{"compound": "(111) CaAgPO4 surface", "space_group": "Cmcm", "method": "r2SCAN", "surface ionization energy [eV]": 5.13}
{"compound": "(10-10) Pb5CdS6 surface", "space_group": "P-3m1", "system": "7.1 Å film", "method": "r2SCAN", "surface ionization energy [eV]": 5.23}